Calculated properties

NaBaGe [Cmcm] was studied in DFT (LDA), where its net magnetic moment equals 0.00 μB per formula unit.
Within r2SCANh, Ra<sub>2</sub>AcNbO<sub>6</sub> [#87] is found to have a magnetic moment of 0.00 μB/formula unit.
CoNi<sub>2</sub>Pb [#123] was studied in vdW-DF-C09 (remark: another spin order may be lower), where its total spin moment equals 1.14 μB/formula unit.
Within B3LYP, Pb2MnO4 [P-421c] (remark: in its own antiferromagnetic order) is found to have a net magnetic moment of 0.00 μB per formula unit.
Within DFT-r2SCAN, AgNiTi<sub>2</sub>F<sub>11</sub> [#12] (remark: another spin order may be lower) is found to have a magnetic moment per formula unit of 2.00 μB.
Within HSEsol, KLiCd<sub>3</sub>S<sub>4</sub> [#119] is found to have a total magnetic moment of 0.00 μB per formula unit.
Within DFT-r2SCAN, H<sub>6</sub>VO<sub>3</sub>F<sub>3</sub> [#160] (remark: other calculations of this phase find no net moment) is found to have a total magnetic moment per formula unit of 2.00 μB.
NiCu<sub>2</sub>Zn [#123] was studied in DFT-r2SCAN, where its M<sub>tot</sub> per f.u. equals 0.00 μ_B.